DFT results

Within PBEsol+DMFT, TaCo2Ga (I4/mmm) is found to have a Sommerfeld parameter γ of 21.064 mJ/(mol K²).
A sheet of TaV3Te8 (R-3m) (1 layer) was studied in PBEsol+DMFT, where its Sommerfeld parameter γ equals 100.02 mJ/(mol K²).
The (10-11) surface plane of mu-W6Fe7 (4.0 Å film) was studied in PBEsol+DMFT, where its Sommerfeld parameter γ equals 201.8 mJ/(mol K²).
trigonal NbSnS3Se (P3m1, trigonal) was studied in PBEsol+DMFT, where its Sommerfeld parameter γ equals 7.362 mJ/(mol K²).